First-principles data

Compound; Symmetry; Method; Result
BAl4As4Sb; I-4m2, tetragonal; r²SCAN+SOC; "unit cell volume 443.5 Å³; number of formula units Z 2"
CaGe2; I4/mmm, tetragonal; DFT (r2SCAN); unit cell volume (6 atoms) 150.5 Å³
LiYVO4; Cmcm; DFT (r2SCAN); "unit cell volume 352.0 Å³; number of formula units Z 4"
CuPdTiY; F-43m, cubic; hybrid DFT (HSE06); "unit cell volume 302.3 Å³; number of formula units Z 4"
SnSi4Ge5; Cm; DFT (PBEsol); unit cell volume (20 atoms) 449.7 Å³
Sn2TiS3Se3; P3m1, trigonal; rev-vdW-DF2; unit cell volume (9 atoms) 209.4 Å³
AgLi2SbS4; I-42m, tetragonal; DFT (r2SCAN); "unit cell volume 358.2 Å³; number of formula units Z 2"
Pt4Y3Si2; C2/m, monoclinic; DFT (r2SCAN); "unit cell volume 347.8 Å³; number of formula units Z 2"
ZrHfCa2N4; P2/m, monoclinic; DFT (r2SCAN); "unit cell volume 105.1 Å³; number of formula units Z 1"
NaHoIn6; P4/mmm; DFT (r2SCAN); "unit cell volume 392.8 Å³; number of formula units Z 2"
Ta2BaTl2O7; I4/mmm, tetragonal; DFT (r2SCAN); unit cell volume (24 atoms) 372.5 Å³
MnLi2N2; P-3m1, trigonal; DFT (r2SCAN); "unit cell volume 41.35 Å³; number of atoms in the cell 5"